Simulation summary

Mn3Al5 (I4/mmm) / r²SCAN / total spin moment 2.79 μB per formula unit
RbBiV₂O₆ (#121) / WC (remark: another spin order may be lower) / total spin moment 0.73 μB per formula unit
YMgGa (P63/mmc) / r²SCAN (remark: the magnetic order is undecided) / total spin moment 0.31 μB per formula unit
Sc2S3 (P21/m) / r2SCAN+rVV10 / total spin moment 0.00 μB per formula unit